Calculated properties

α-LiN3; HSE06 hybrid DFT; static relative permittivity: 12.2
Sr2Ca2SnSe5 (C2); r2SCAN meta-GGA; formation enthalpy: -1.94 eV/atom